DFT results

BeSi2N2Br4 (P21) by r2SCAN meta-GGA => volume of the unit cell (18 atoms) 388.6 Å³
Ru3Ir (P-6m2) by RPBE => volume of the unit cell (4 atoms) 56.61 Å³
CaIn2CdCl6 (R3) by HSE06 hybrid DFT => volume of the unit cell (hexagonal axes) 882.7 Å³, number of atoms in the cell 30
yttrium orthoniobate (YNbO4) (C2/m) by PET-OMAD-S+D3(BJ) (machine-learned potential) => volume of the unit cell (24 atoms) 358.4 Å³
fcc cobalt metal by MACE-MPA-0 (machine-learned potential) => volume of the unit cell (4 atoms) 43.60 Å³
MgCd3Se3Te (P3m1) by MACE-MPA-0 (machine-learned potential) => volume of the unit cell 248.7 Å³, number of formula units Z 1, volume per atom 31.09 Å³
VCo3Ni4 (I4/mmm) by MACE-MPA-0 (machine-learned potential) => volume of the unit cell (16 atoms) 177.9 Å³
Ba2AgCuSb2 (P-6m2) by DFT (PBEsol) => volume of the unit cell (6 atoms) 175.8 Å³
HfTe3O8 (Ia-3) by r2SCAN meta-GGA => volume of the unit cell (96 atoms) 1464 Å³, volume per atom 15.25 Å³
ordered Cd0.5Zn0.5Se (Pmc2_1) by r2SCAN+SOC => volume of the unit cell (8 atoms) 205.2 Å³
Hf5Se4 (I4/m) by HSE06 hybrid DFT => volume of the unit cell (18 atoms) 381.3 Å³, volume per atom 21.18 Å³
MgHg2Zn3Te6 (Pmm2) by r2SCAN meta-GGA => volume of the unit cell 379.5 Å³, number of atoms in the cell 12